DFT results

When the Cr-Ni-Rh compound CrNiRh (space group #44) is calculated with r²SCAN, the plasma frequency is 3.39 eV, the root mean square (RMS) electron velocity on the Fermi surface is 2.50 ×10⁵ m/s, the product of resistivity and mean free path is 11.9 ×10⁻¹⁶ Ω m², the plasma frequency along the direction where it is lowest is 3.15 eV, the plasma frequency along the direction where it is highest is 3.76 eV and the ρ × λ (best axis) is 10.0 ×10⁻¹⁶ Ω m².
When ZrRe2 (space group P63/mmc) is calculated with r²SCAN, the plasma frequency is 4.14 eV, the root mean square (RMS) electron velocity on the Fermi surface is 3.94 ×10⁵ m/s, the product of resistivity and mean free path is 11.8 ×10⁻¹⁶ Ω m², the plasma frequency along the direction where it is lowest is 4.06 eV, the plasma frequency along the direction where it is highest is 4.30 eV and the ρ × λ (best axis) is 11.0 ×10⁻¹⁶ Ω m².
We ran r²SCAN on CoNb4S8 (cobalt niobium sulfide) (space group #194) and found that its plasma frequency is 1.53 eV, its root mean square (RMS) electron velocity on the Fermi surface is 2.24 ×10⁵ m/s, its product of resistivity and mean free path is 49.9 ×10⁻¹⁶ Ω m², its plasma frequency along the direction where it is lowest is 0.91 eV, its plasma frequency along the direction where it is highest is 1.76 eV and its ρ × λ (best axis) is 38.5 ×10⁻¹⁶ Ω m².
We ran r²SCAN on the La-Mg-Ga compound La3Mg3Ga8 (space group #71) and found that its plasma frequency is 3.05 eV, its root mean square (RMS) electron velocity on the Fermi surface is 4.54 ×10⁵ m/s, its product of resistivity and mean free path is 26.0 ×10⁻¹⁶ Ω m², its plasma frequency along the direction where it is lowest is 2.77 eV, its plasma frequency along the direction where it is highest is 3.36 eV and its ρ × λ (best axis) is 20.1 ×10⁻¹⁶ Ω m².
When SrNi2Ge2 (space group I4/mmm) is calculated with r²SCAN, the plasma frequency is 5.05 eV, the root mean square (RMS) electron velocity on the Fermi surface is 5.41 ×10⁵ m/s, the product of resistivity and mean free path is 10.9 ×10⁻¹⁶ Ω m², the plasma frequency along the direction where it is lowest is 4.56 eV, the plasma frequency along the direction where it is highest is 5.28 eV and the ρ × λ (best axis) is 9.46 ×10⁻¹⁶ Ω m².
We ran r²SCAN on the Hf-Cu-Zn compound Hf6Cu7Zn16 (space group #225) and found that its plasma frequency is 2.49 eV, its root mean square (RMS) electron velocity on the Fermi surface is 2.78 ×10⁵ m/s and its product of resistivity and mean free path is 28.6 ×10⁻¹⁶ Ω m².
When Ba3GaO5 (barium gallium oxide) (space group #140) is calculated with r²SCAN, the plasma frequency is 1.30 eV, the root mean square (RMS) electron velocity on the Fermi surface is 1.35 ×10⁵ m/s, the product of resistivity and mean free path is 44.5 ×10⁻¹⁶ Ω m², the plasma frequency along the direction where it is lowest is 0.80 eV, the plasma frequency along the direction where it is highest is 1.49 eV and the ρ × λ (best axis) is 36.9 ×10⁻¹⁶ Ω m².
We ran r²SCAN on Li8SrCd4 (space group I4/mmm) and found that its plasma frequency is 5.26 eV, its root mean square (RMS) electron velocity on the Fermi surface is 7.08 ×10⁵ m/s, its product of resistivity and mean free path is 13.5 ×10⁻¹⁶ Ω m², its plasma frequency along the direction where it is lowest is 4.45 eV, its plasma frequency along the direction where it is highest is 6.59 eV and its ρ × λ (best axis) is 9.41 ×10⁻¹⁶ Ω m².